Simulation summary

When ScCu2Al3 in P6/mmm is calculated with DFT (r2SCAN), the density of states within about 0.2 eV of the Fermi level is 0.263 states/eV per atom.

When Tl2BeBr4 in P2_1/m is calculated with r2SCAN+rVV10, the rms displacement along one axis at 298 K (Tl) is 0.197 Å, the rms displacement along one axis at 298 K (Be) is 0.156 Å and the rms displacement along one axis at 298 K (Br) is 0.173 Å.

We ran DFT (PBEsol) on Gd2Co2B3C in P1 (at 6 GPa) and found that its net magnetic moment is 1.73 μB per atom.

When Cs4Rb2BiSb in P-6m2 is calculated with r2SCAN+rVV10 shifted to the HSE06 gap, the refractive index at 589 nm (across c) is 1.62 and the refractive index at 589 nm (along c) is 2.42.

We ran r2SCAN+rVV10 on LiBaNpTe3 in Cmcm and found that its distance to the next valence band of its spin is 0.03 eV.

We ran r2SCAN+rVV10 on the (0001) surface of ThZn2 in P6/mmm and found that its surface energy is 1.55 J/m².

When CsCaMnBr5 in C2/c is calculated with hybrid DFT (HSE06), the sizes of the largest moments within atomic spheres (Mn) is 4.45 μB.

When IrCo2NiAl4 in R-3m is calculated with DFT (r2SCAN), the formation energy is -0.71 eV per atom.

When the cubic SrS(100)/cubic SrO(100) heterojunction is calculated with r2SCAN+rVV10 with HSE06 band edges, the valence offset (film less substrate) is 0.204 eV and the conduction offset (film less substrate) is -1.15 eV.

We ran DFT (r2SCAN) on TiTaNi6 in P-6m2 and found that its resistivity times mean free path along worst axis is 34.9 ×10⁻¹⁶ Ω m².

When Y2HfZrN2O4 in C2 (on the lattice of La2HfZrN2O4) is calculated with DFT (r2SCAN), the computed band gap is 2.79 eV.

When cubic perovskite potassium zinc fluoride is calculated with SevenNet-0 (machine-learned potential), the formation energy is -2.55 eV per atom.

When Pb2MgSbBi in Cmc2_1 is calculated with hybrid DFT (HSE06), the lattice constant a is 4.780 Å, the lattice constant b is 17.67 Å, the lattice constant c is 7.570 Å, the density is 7.993 g/cm³ and the mean distance to the nearest neighbour is 3.029 Å.

We ran r2SCAN+U on Bi2CuMnO6 in C2 and found that its net magnetic moment is 0.40 μB per atom.

When Pnma LaYO3(100) on Fd-3m ZnCr2O4(110) is calculated with r2SCAN+rVV10, the work of separation is 2.65 J/m², the shortest distance across is 1.90 Å and the interface dipole is -1.77 eV.

When a (011) slab of K2OsCOBr5 in Pnma (O-terminated, with KBr beneath, from the bulk band edges) is calculated with hybrid DFT (HSE06), the surface ionization energy is 6.61 eV.

We ran PBEsol+DMFT on a neutral missing O atom (site 1 of 3) in double perovskite Ca2CoTeO6 (40-atom cell) and found that its largest lasting moment of a d shell in the paramagnet is 2.889 μB and its largest instantaneous moment of a d shell is 2.917 μB.

We ran ωB97X on Mg5AsP7 in Cm and found that its computed band gap is 5.43 eV.

When Na4CoTeO6 in P2/c (at 600 K) is calculated with r2SCAN+U, the lattice thermal conductivity is 1.8 W/(m K), the isotopically pure lattice thermal conductivity is 1.8 W/(m K), the lattice thermal conductivity in 100 nm grains is 1.6 W/(m K), the lattice thermal diffusivity is 0.54 mm²/s, the isochoric heat capacity is 3.36 MJ/(m³ K) and the heat capacity weighted anharmonic linewidth percent of frequency is 6.5.

We ran DFT (r2SCAN) on tetragonal sodium alanate and found that its rms displacement along one axis at 298 K (Na) is 0.155 Å, its rms displacement along one axis at 298 K (Al) is 0.126 Å and its rms displacement along one axis at 298 K (H) is 0.186 Å.

When a pair made of a Ga-for-Hf substitution and a La-for-Hf substitution in HZO in Pc (an ordered alloy) is calculated with hybrid DFT (HSE06) (remark: the host may rearrange around Ga_Hf–La_Hf(+1); a lower state of Ga_Hf–La_Hf(+1) may be missing; shallow levels aren't counted), the highest stable charge is 1 e.

We ran DFT (r2SCAN) on TaPt4Be3 in P4/mmm and found that its unscreened plasma energy of free electrons is 5.58 eV, its least unscreened plasma energy over polarisations is 4.96 eV, its plasmonic quality −ε1/ε2 at 633 nm is 0.08, its sunlight absorbed by an opaque piece is 40 %, its daylight through a 10 nm film is 22 % and its width of hyperbolic range is 0.00 eV.

When ZrTiCo2 in Fm-3m is calculated with DFT (r2SCAN), the elastic constant (C11) is 243 GPa, the elastic constant (C12) is 91.7 GPa and the elastic constant (C44) is 66.3 GPa.

When TiCoNiGa in F-43m is calculated with DFT (r2SCAN), the electrons per atom (filled shells, Ga 4s) is 1.2, the band centre from the Fermi level (filled shells, Ga 4s) is -7.85 eV, the electrons per atom (filled shells, Ga 4p) is 2.9 and the band centre from the Fermi level (filled shells, Ga 4p) is -3.72 eV.

We ran r2SCAN+rVV10 on KZnSb in P6_3/mmc and found that its electrons per atom (filled shells, Sb 5p) is 4.6 and its band centre from the valence band top (filled shells, Sb 5p) is -1.95 eV.

When LaTa2Ge2 in I4/mmm is calculated with DFT (r2SCAN), the volume is 20.7 Å³ per atom.

We ran rev-vdW-DF2 on Rb5K4Pt2C4I5 in C2/m and found that its formation energy is -0.79 eV per atom.

When Ho2NiB4O10 in P2_1/c is calculated with r2SCAN+U, the field gradient Vzz (Ni) is -6.07 ×10²¹ V/m², the field gradient's asymmetry (Ni) is 0.77, the quadrupole coupling size (Ni) is 23.8 MHz and the highest NQR line (Ni) is 13.0 MHz.

When SrMg6Ga2 in P4/mmm is calculated with DFT (r2SCAN), the formation energy is -0.21 eV per atom.

We ran r2SCAN+rVV10 on Ti2PS10 in P2_12_12 and found that its formation energy is -0.77 eV per atom.

We ran DFT (PBEsol) on CdZnSnO4 in Imma and found that its shear modulus (Hill average) is 53.77 GPa, its Young's modulus (Hill average) is 142.9 GPa, its Poisson's ratio (Hill average) is 0.329, its longitudinal speed of sound in a polycrystal is 5.600 km/s and its transverse speed of sound in a polycrystal is 2.830 km/s.

When Bi2SnSe5 in P1 is calculated with r2SCAN+D3(BJ), the static dielectric constant is 14.9.